Crystal; Symmetry; Theory; Result
AgAl₃P₂Se₂; P4̄m2; r2SCAN; "volume of the unit cell 179.9 Å³; number of formula units Z 1"
NiB₃; P2₁; r2SCAN; "cell volume V 632.0 Å³; number of formula units Z 20"
GaAlBP₃; P1; PET-OMat-S (machine-learned potential); volume of the unit cell (6 atoms) 104.7 Å³
MgAuP; Pnma; MACE-MPA-0 (machine-learned potential); "volume of the conventional unit cell 213.7 Å³; number of formula units Z 4"
PtNiGeSi; P21/m; PET-OMat-S (machine-learned potential); "unit-cell volume (Z = 2) 117.2 Å³; volume per atom 14.65 Å³"
Cd3STe2; Imm2; r2SCAN; "cell volume V 380.0 Å³; number of atoms in the cell 12"
C₆H₁₈AlCl₃N₂; Pnma; r2SCAN+D3(BJ); "unit cell volume 1179 Å³; number of atoms in the cell 120; volume per atom 9.827 Å³"
TaF₄; I4/mmm; r2SCAN+rVV10; "conventional cell volume 127.7 Å³; number of atoms in the cell 10"
Heusler Ru2HfSn; Fm-3m; HSE06+D3; "unit-cell volume 251.0 Å³; number of atoms in the cell 16; volume per atom 15.69 Å³"
GaBNP; P3m1; r2SCAN; "volume of the conventional unit cell (Z = 1) 47.16 Å³; volume per atom 11.79 Å³"
CsRbS2; Imm2; r2SCAN; "unit cell volume (8 atoms) 324.2 Å³; volume per atom 40.53 Å³"
Sr₄TaN₄; P1̄; r2SCAN; unit cell volume (Z = 2) 358.6 Å³
InScAl2N4; P3m1; PBE; "cell volume V 103.5 Å³; number of atoms in the cell 8; volume per atom 12.94 Å³"
HfO2; R-3; SCAN; volume of the unit cell (hexagonal axes, Z = 18) 663.1 Å³
Li₃Mg₅; Im3̄m; PBE; "cell volume (16 atoms) 336.0 Å³; volume per atom 21.00 Å³"
ScFe; Pm3̄m; r2SCAN; "unit cell volume 34.04 Å³; number of formula units Z 1"